First-principles data

* Pt(NH3)4Cl2·4NH3 (P21/c): r2SCAN shifted to the HSE06 gap + SOC direct absorption onset at α = 1 μm⁻¹ 5.55 eV, calculated onset energy in excess of the band gap E_g 0.42 eV, direct absorption onset at α = 10 μm⁻¹ 6.30 eV, direct absorption coefficient at 589 nm 0.00 per μm, limiting efficiency of a 0.5-micrometre-thick solar cell based on the direct absorption spectrum 0.0 %
* LuO7Rb3Si2 (P6_3/mmc): r2SCAN shifted to the HSE06 gap direct absorption onset at α = 1 μm⁻¹ 6.26 eV, calculated onset energy in excess of the band gap E_g 0.89 eV, direct absorption onset at α = 10 μm⁻¹ 7.84 eV, direct absorption coefficient at 589 nm 0.00 per μm, limiting efficiency of a 0.5-micrometre-thick solar cell based on the direct absorption spectrum 0.0 %